Calculated properties

Within r2SCAN, InAl$_2$F$_9$ (space group P321, No. 150) is found to have a density ρ of 3.85 g/cm3, an E$_{compound}$ − E$_{competing}$ phases of 28 meV per atom and an atomization energy per atom of 4.94 eV atom⁻¹. Within r2SCAN, BNGS (space group P321, No. 150) (300 K) is found to have a cutoff frequency for 50% of the phonon heat transport of 46 cm^-1 and a cutoff frequency for 90% of the phonon heat transport of 159 cm^-1. Cs$_3$Sc$_2$CrTe$_6$ (space group C2/m, No. 12) was studied in HSE06, where its computed minimum vertical gap between the valence and conduction bands equals 1.29 eV and its computed electronic band gap E$_g$ with SOC included equals 0.86 eV. Within r2SCAN, Zr$_5$S$_2$ (510) (space group C2/c, No. 15) is found to have a work function Φ of 3.6 eV. Within r2SCAN, ZnBe$_3$O$_4$ (space group I-42m, No. 121) (300 K) is found to have a κ$_L$,a of 39 W/(m K), a phonon thermal conductivity along b of 39 W/(m K) and a κ$_L$,c of 41 W/(m K). orthorhombic antiperovskite Ca$_3$PN (300 K) was studied in r2SCAN, where its a-axis lattice thermal conductivity of a single 100 nm grain equals 2.4 W/(m K), its grain-interior phonon thermal conductivity parallel to b at 100 nm grain size equals 2.8 W/(m K) and its κ$_L$ along c in a single 100 nm grain equals 2.6 W/(m K). N substituting for Ge at the interface between GeO$_2$ and the Ge(001) substrate (1.55 x 10^14 cm^-2) was studied in HSE06 (remark: another sort of site lies lower; energies inside the oxide are probably several eV too high; an idealized interface; this method failed its lab check), where its relative energy when substituting for Ge in the bulk-like region of Ge (main interface site = 0) equals 0.87 eV, its energy for Ge-site substitution in the second atomic layer of Ge with respect to the main interfacial site equals 0.00 eV, its ΔE$_{site}$ (O-substitutional, at interface, main interface site = 0) equals -0.56 eV and its E(Ge site, bulk GeO$_2$) − E(main interface site) equals 6.92 eV. Within HSE06, the B-Y pair (BAl–YAl) in wurtzite aluminum nitride is found to have a net magnetic moment of the defect with charge +1 of 1 μ_B, a net magnetic moment of the defect with charge 0 of 0 μ_B and a net magnetic moment of the defect with charge -1 of 1 μ_B. Within r²SCAN+rVV10 shifted to the HSE06 gap, Pt(NH$_3$)$_2$(OH)Cl·H$_2$O (space group P2$_1$/c, No. 14) is found to have a refractive index at 589 nm for light polarized at 20° to a of 1.71, a n (E ∥ b, λ = 589 nm) of 1.72 and a refractive index at 40° from [001] at a wavelength of 589 nm of 1.79. Within r²SCAN+rVV10, C$_6$H$_5$IO (space group P2$_1$/c, No. 14) is found to have a magnitude of e²qQ/h at the I site of 2250 MHz and a frequency of the uppermost I NQR line of 643 MHz. BaYMnH$_6$ (space group F-43m, No. 216) was studied in HSEsol, where its computed energy gap equals 2.0 eV. Within r2SCAN, Li$_7$TaO$_6$ (space group R3, No. 146) is found to have a volume per atom of 9 Å^3/atom.